First-principles data

formula & space group & method & result \\
\hline
Co3Pt & P-6m2 & PET-OMat-S (machine-learned potential) & unit cell volume 49.44 Å³; number of atoms in the cell 4 \\
KC & I41/acd & PET-OMat-S (machine-learned potential) & unit cell volume (32 atoms) 861.6 Å³ \\